Formula	Space group	Functional	Remark	Result
Ba2Sr2PdO5	Immm, orthorhombic	r2SCAN	-	unit cell volume 351.6 Å³; number of formula units Z 2
zinc-blende BP	-	PBEsol	-	cell volume 92.40 Å³; number of atoms in the cell 8
CoTaTe2	Pmna, orthorhombic	r²SCAN+rVV10	-	cell volume 361.0 Å³; number of formula units Z 4
Fe2CoGe	P4/mmm, tetragonal	r2SCAN	doubtful	cell volume V 48.93 Å³; number of atoms in the cell 4
Zn3TeS2	Cc, monoclinic	r2SCAN	-	unit cell volume 535.2 Å³; number of formula units Z 4
Ti4Pb2C3	P-3m1, trigonal	r2SCAN	-	cell volume V 138.9 Å³; number of atoms in the cell 9; volume per atom 15.43 Å³
LiZrPdAl	F-43m, cubic	PBEsol	-	unit cell volume 250.0 Å³; number of atoms in the cell 16; volume per atom 15.62 Å³
V2Ru3Si	Cmmm, orthorhombic	r2SCAN	-	unit-cell volume 312.7 Å³; number of formula units Z 4; volume per atom 13.03 Å³
NiIrP	F-43m, cubic	r2SCAN	-	cell volume V 156.4 Å³; number of atoms in the cell 12; volume per atom 13.03 Å³
SrTeO3	R-3, rhombohedral	r²SCAN+rVV10	-	unit cell volume (hexagonal axes) 549.3 Å³; number of formula units Z 6
V2OCl6	C2/m, monoclinic	r²SCAN+U+rVV10	-	volume of the unit cell 380.9 Å³; number of formula units Z 2; volume per atom 21.16 Å³
PbZnS2	P-6m2	rev-vdW-DF2	-	cell volume 221.9 Å³; number of atoms in the cell 8
HfWO4	P4/mmm, tetragonal	PBEsol	-	unit cell volume 60.84 Å³; number of formula units Z 1; volume per atom 10.14 Å³
L12 FePd3	-	SevenNet-l3i5 (machine-learned potential)	-	volume of the conventional unit cell (Z = 1) 59.22 Å³
ScHf2TiC4	P2/m, monoclinic	r2SCAN	-	unit cell volume 95.53 Å³; number of formula units Z 1
KAgO2	C2/m	vdW-DF2	-	unit-cell volume 143.4 Å³; number of atoms in the cell 8
diamond-cubic Ge	Fd-3m	PBE	-	volume of the conventional unit cell 191.5 Å³; number of atoms in the cell 8; volume per atom 23.94 Å³
LuCoC2	Amm2, orthorhombic	revPBE+D3	-	unit cell volume (8 atoms) 88.72 Å³
Ba2VInAl2S8	P-42m, tetragonal	PET-OMat-S (machine-learned potential)	-	cell volume V (Z = 1) 389.4 Å³; volume per atom 27.82 Å³
Ba4Ta2O9	P6_3/m, hexagonal	r2SCAN	-	unit-cell volume 532.5 Å³; number of formula units Z 2; volume per atom 17.75 Å³
LaPbP	P-6m2, hexagonal	MACE-MPA-0 (machine-learned potential)	-	unit-cell volume (3 atoms) 80.19 Å³
triclinic CoV2O6	-	PBE+U	-	cell volume 311.9 Å³; number of atoms in the cell 27
Cd2ZnTe3	I-4m2, tetragonal	PBEsol	-	volume of the unit cell (Z = 2) 384.4 Å³
Ge2SeTe	R-3m, rhombohedral	PBEsol	-	volume of the conventional unit cell (hexagonal axes) 282.6 Å³; number of formula units Z 3
LaCa6	R-3, rhombohedral	r2SCAN	-	cell volume V (hexagonal axes) 883.4 Å³; number of atoms in the cell 21; volume per atom 42.07 Å³
Ba2AmZrO6	P4/mmm	r2SCAN	-	volume of the conventional unit cell 159.3 Å³; number of atoms in the cell 10
full-Heusler LiRh2Si	-	HISS	-	unit cell volume 184.9 Å³; number of atoms in the cell 16
ilmenite-type MgGeO3	-	r2SCAN	-	unit cell volume (hexagonal axes) 291.0 Å³; number of atoms in the cell 30
KBiS2	P4/mmm	SevenNet-0 (machine-learned potential)	-	cell volume V 105.3 Å³; number of atoms in the cell 4
half-Heusler ZrRhSb	-	PBEsol+SOC	-	unit cell volume (Z = 4) 244.5 Å³; volume per atom 20.38 Å³
RbTlCu2Ge2S6	P4cc	HSE06	-	volume of the conventional unit cell (Z = 4) 1249 Å³
zinc-blende BeS	-	r²SCAN+rVV10	-	unit-cell volume 114.7 Å³; number of formula units Z 4